Calculated properties

PbSnVCl6 (No. 163) by r²SCAN+U+rVV10 => abs(m_spin) on V (SOC) 2.50 μ_B, total ms (with SOC) 3.00 μB per formula unit
Sr2InIrO6 double perovskite by r2SCAN => hole effective mass at 27 degrees from the direction perpendicular to the bc plane 5.3 m₀, b-axis hole mass mh,b 6.8 m₀, effective mass of holes in a direction inclined at 7° to [10−1] 13 m₀
Sr5PtIn2 (No. 55) by r2SCAN => density of states at the Fermi energy 0.51 per eV per atom
BaSr2CaSb2O (No. 107) by r²SCAN+rVV10 and r²SCAN => electron Fröhlich coupling constant 0.939, electron polaron binding energy 23 meV, electron polaron effective mass 0.29 m₀, hole Fröhlich parameter αh 1.27, h⁺ polaron binding energy 32 meV
La4InGa3O12 (No. 2) by HSE06 => mean atomic volume 12 Å³ per atom
TaCo2B (P21/c) by r2SCAN (remark: metallic, and in good metals electrons carry most of the heat) => ratio of bulk modulus to shear modulus 1.60, longitudinal sound velocity 6.37 km s⁻¹, shear-wave speed cs 3.72 km s⁻¹, Debye-averaged speed of sound 4.12 km s⁻¹, θD 557 K, minimal lattice thermal conductivity (k_min) 1.6 W/(m·K)
ZrNb2C2 (Immm) by r2SCAN => per-axis rms displacement of Zr atoms from equilibrium at 298 K 0.061 Å, per-axis rms displacement of Nb atoms from equilibrium at 298 K 0.050 Å, per-axis rms displacement of C atoms from equilibrium at 298 K 0.061 Å
V2IBr5 (No. 1) by r²SCAN+U+rVV10 => formation energy from the elements -0.9 eV per atom
BaMg4Pd (No. 51) by r2SCAN => resistivity × MFP, worst axis 27.9 ×10⁻¹⁶ Ω m²
stillwellite-type barium borophosphate by r2SCAN => powder SHG coefficient 0.01 pm/V, largest second-harmonic generation d coefficient for all-parallel polarisations 0.01 pm/V, Miller's delta 0.001 pm/V
Ti4GaAl (No. 12) by r2SCAN => elastic tensor component C46 2.0 GPa
C14H10N8S2 (No. 2) by r²SCAN+rVV10 shifted to the HSE06 gap => long-wavelength refractive index 1.86, high-frequency dielectric constant 3.46, index of refraction at 589 nm 1.91, Δn(λ → ∞) 0.265, birefringence at a wavelength of 589 nm 0.298, Abbe no. 23
(101) SrMnAsF surface (No. 129), outermost layer Sr, subsurface MnF, from the bulk band edges by HSE06 => surface ionization potential 2.9 eV
SrAg3In (No. 74) by r2SCAN => Re(ε) at 633 nm -15, imaginary relative permittivity (2nk) at 633 nm 9.2
Ba4AgBi3O12 (No. 229) by r2SCAN (remark: metallic, and in good metals electrons carry most of the heat) => ratio of bulk modulus to shear modulus 2.03, longitudinal sound velocity 4.99 km s⁻¹, shear-wave speed cs 2.72 km s⁻¹, Debye-averaged speed of sound 3.03 km s⁻¹, θD 360 K, minimal lattice thermal conductivity (k_min) 0.92 W/(m·K)
LaCuSi (No. 187) by r2SCAN => unscreened intraband plasma energy 2.63 eV, minimum unscreened ħω_p over polarizations 1.74 eV, lowest plasmon energy 13.37 eV, solar absorptance of an opaque sample 50 %, T_vis of a 10 nm film 35 %, width of the photon-energy range with hyperbolic dispersion 0.00 eV
AgPS2 (R-3), at 300 K by r2SCAN => 50% thermal conductivity accumulation frequency at 100 nm grain size 25 cm⁻¹, 90% thermal conductivity accumulation frequency at 100 nm grain size 40 cm⁻¹
SrPd2Au4 (No. 139) by r2SCAN => ⟨ε2^inter⟩ (800–2500 nm) 38
In5GaAs3Sb3 (No. 25) by PBEsol (remark: doubtful) => optical constant k at λ = 589 nm 1.617
Hf2TeS6 (No. 12), Nb_Hf center, in the growth that favours it most by r²SCAN+rVV10 with HSE06 band edges (remark: further charges may be stable) => defect formation energy E^f for a mid-gap Fermi level 0.67 eV
Zr4PtSi (No. 124) by PBEsol => electronic density of states near the Fermi level (within about 0.4 eV) 0.993 states/eV per atom, G_VRH 50.11 GPa, VRH Young's modulus 134.5 GPa, c11 205.8 GPa, c12 124.5 GPa, c13 95.10 GPa
CdSnPAs (No. 24), +2% biaxial strain in the (100) plane, other dimensions held by N12 (remark: without LO-TO splitting) => highest Γ-point phonon frequency 310 cm⁻¹
KMnIrP2 (No. 119) by r2SCAN => m(Mn) 2.59 μ_B, m(Ir) -0.28 μ_B, m(P) -0.13 μ_B
Ta3NiGe2Si2 (No. 25) by r2SCAN => mean atomic volume 15 Å³ per atom
aluminum molybdate (No. 60), V_O center, site 8d at 0.24 0.18 0.49, in the growth that favours it most by r²SCAN with HSE06 band edges => formation energy at the VBM for charge state +2 -3.58 eV, formation energy at the VBM for charge state +1 -0.90 eV, formation energy at the VBM for charge state 0 3.41 eV
Ga4SnO8 (No. 12), at 300 K by r2SCAN => heat-carrier mean free path (median) 56 nm, median velocity of the phonons responsible for heat conduction 3.3 km s⁻¹, median relaxation time τ of the heat carriers 16 ps
Li2CdTe2 (No. 11), at 0.5 GPa by evGW@r²SCAN => calculated bandgap 1.9 eV
In3O4 (No. 227) by HSE06 => net magnetic moment μ 0.0 Bohr magnetons per atom
BaSr3Mn4O12 (No. 187) by HSE06 => max. abs. magnetic moment per Mn atom (within atomic spheres) 2.58 μ_B
Y3Al5Si (No. 189) by PBEsol => B0 74 GPa
LaYS2 (No. 160) by r2SCAN => T_vis of a 10 nm film 67 %, width of the photon-energy range with hyperbolic dispersion 0.00 eV, ⟨ε2^inter⟩ (800–2500 nm) 35
Cd2MgSe2Te (No. 71) by PBEsol => mean atomic volume 23 Å³ per atom